DFT results

Crystal; Space group; Theory; Result
EuCsS2; R-3m; r2SCAN+rVV10; mean energy of the filled sulfur 3p states measured from the Fermi level -1.50 eV
Bi3GaAu; Ima2; r2SCAN+rVV10; "mean energy of the filled bismuth 6s states measured from the Fermi level -10.93 eV; per-atom electron population of the occupied Bi(6p) states 3.1; mean energy of the filled bismuth 6p states measured from the Fermi level -2.79 eV"
Ta4Ti2C3P3; C2/c; DFT (r2SCAN); mean energy of the filled phosphorus 3p states measured from the Fermi level -4.30 eV
BaLaI4; C2/c; r2SCAN+rVV10; mean energy of the filled iodine 5p states measured from the Fermi level -5.05 eV
V4SbS8; F-43m; DFT (r2SCAN); mean energy of the filled sulfur 3p states measured from the Fermi level -3.73 eV
KCe3S6; P21/m; r2SCAN+rVV10; mean energy of the filled sulfur 3p states measured from the Fermi level -2.44 eV